Simulation summary

At the r²SCAN+D3(BJ) level, ZrCl3Br in No. 31 shows a cell volume of 330.9 Å³ and a number of formula units Z of 2.

According to PET-MAD-S 1.6 (machine-learned potential), CsYHgF6 (cesium yttrium mercury fluoride) in No. 149 has a cell volume of 202.2 Å³, a number of formula units Z of 1 and a volume per atom of 22.47 Å³.

At the r²SCAN+U level, NiNb2O6 (nickel niobate) in No. 162 shows a cell volume of 102.1 Å³, a number of formula units Z of 1 and a volume per atom of 11.35 Å³.

At the DFT (PBEsol) level, Ru6SiSb in No. 123 shows a cell volume (Z = 1) of 112.3 Å³ and a volume per atom of 14.03 Å³.

According to rVV10, 1T-palladium diselenide has a cell volume of 63.09 Å³ and a number of atoms in the cell of 3.

According to PET-MAD-S 1.6 (machine-learned potential), HfWO5 in Pm has a cell volume of 181.1 Å³, a number of atoms in the cell of 14 and a volume per atom of 12.93 Å³.

At the PET-OMat-S+D3(BJ) (machine-learned potential) level, Ga3PAs2 in No. 186 shows a cell volume (Z = 2) of 264.0 Å³.

According to PET-OMAD-S (machine-learned potential), CaRuP (calcium ruthenium phosphide) in No. 129 has a cell volume of 108.5 Å³ and a number of formula units Z of 2.

At the HSE06 hybrid DFT level, BaZnIn3 intermetallic in No. 119 shows a cell volume of 282.0 Å³ and a number of formula units Z of 2.

According to DFT (PBEsol), Al5P2AsSb2 in No. 160 has a cell volume (hexagonal axes) of 726.3 Å³ and a number of formula units Z of 3.

According to DFT-LDA, MnFe intermetallic in No. 221 has a cell volume of 20.60 Å³, a number of atoms in the cell of 2 and a volume per atom of 10.30 Å³.

According to DFT (PBE), LiCuAl2S4 (lithium copper aluminum sulfide) in No. 82 has a cell volume (Z = 2) of 309.3 Å³ and a volume per atom of 19.33 Å³.

According to HSE06 hybrid DFT, SrCu2GeS4 in P3221 has a cell volume (Z = 3) of 504.0 Å³ and a volume per atom of 21.00 Å³.

According to r2SCAN meta-GGA, CaYO2 (calcium yttrium oxide) in No. 129 has a cell volume of 109.8 Å³ and a number of formula units Z of 2.

According to r2SCAN meta-GGA, Sr2CaP2O8 in No. 166 has a cell volume (hexagonal axes) of 484.0 Å³ and a number of formula units Z of 3.

According to DFT (PBE), NaLiNb2O6 (sodium lithium niobium oxide) in No. 146 has a cell volume (hexagonal axes, 30 atoms) of 352.8 Å³.

According to r²SCAN+rVV10, Sb2OSeS in C2/m has a cell volume of 912.8 Å³ and a number of formula units Z of 8.

At the GFN1-xTB (tight binding) level, wurtzite indium(III) nitride in No. 186 shows a cell volume of 69.66 Å³, a number of formula units Z of 2 and a volume per atom of 17.41 Å³.

At the rev-vdW-DF2 level, Mo4SSe4Te3 in No. 6 shows a cell volume of 264.1 Å³ and a number of formula units Z of 1.

According to DFT (PBEsol), In3Ga3N3PAs2 in No. 1 has a cell volume (Z = 1) of 220.4 Å³ and a volume per atom of 18.37 Å³.

At the HSE06 hybrid DFT level, Y2ZrScSn4 intermetallic in No. 8 shows a cell volume of 403.3 Å³ and a number of atoms in the cell of 16.

According to r2SCAN meta-GGA, Cu2ZnSiSSe3 in No. 8 has a cell volume of 324.1 Å³ and a number of formula units Z of 2.

According to DFT-LDA, Bi2Sb2Se3STe2 in Pm has a cell volume of 277.6 Å³, a number of formula units Z of 1 and a volume per atom of 27.76 Å³.

According to r2SCAN meta-GGA, RbOH·3H2O in No. 6 has a cell volume (Z = 2) of 218.2 Å³.